Computed values

Crystal; Space group; System; Theory; Surface energy [J m⁻²]
LaAuO3; Pbcm; (100) surface, ending in LaO2 over O; DFT-r2SCAN; 0.83
In2AlNP2; Imm2; (010) surface, 3.9 Å film; r2SCAN+D3(BJ); 0.83
Sr3Ge2As4; P21/c; (10-1) surface, outermost layer Ge, subsurface GeAs; r2SCAN+rVV10; 0.60
Th2CN; R-3m; (10-17) surface; r2SCAN+rVV10; 1.42